Computed values

Q: What does DFT-r2SCAN give for F_i at the NiGe(212)/Ge(001) interface (0.78×10¹⁴ per cm²) (remark: another sort of site lies lower; the contact is strongly strained; an idealized interface; this method failed its lab check)?
A: The segregation energy (from the interior of Ge) is -1.15 eV and the segregation energy (from the interior of NiGe) is -2.35 eV.

Task: estimate the DFT-r2SCAN result for the In0.25Ga0.75N/GaN(0001) heterojunction with an interfacial Cu interstitial (2.85×10¹⁴ per cm²).
Answer: segregation energy (from the interior of GaN) -0.47 eV, segregation energy (from the interior of In0.25Ga0.75N) 0.03 eV and partition energy (inside In0.25Ga0.75N less inside GaN) -0.50 eV

Task: estimate the DFT-r2SCAN result for Se in place of Si at the interface of WSi2(110) on Si(001) (0.56×10¹⁴ per cm²) (remark: the reference site may not be converged; an idealized interface; this method failed its lab check).
Answer: segregation energy (from the interior of Si) -2.05 eV and segregation energy (from the interior of WSi2) -2.84 eV

Q: What does DFT-r2SCAN give for O interstitial at the C54-TiSi2(311)/Si(111) interface (0.43×10¹⁴ per cm²) (remark: the contact is strongly strained; an idealized interface; this method failed its lab check)?
A: The segregation energy (from the interior of Si) is -0.74 eV and the segregation energy (from the interior of C54-TiSi2) is -1.83 eV.

Q: What does DFT-HSE06 give for W in place of Ti at the interface of TiN(001) on In0.5Ga0.5As(001) (1.44×10¹⁴ per cm²) (remark: the contact is strongly strained; an idealized interface; the same calculation in r2SCAN failed its lab check on Si and Ge)?
A: The segregation energy (from the interior of TiN) is -0.47 eV.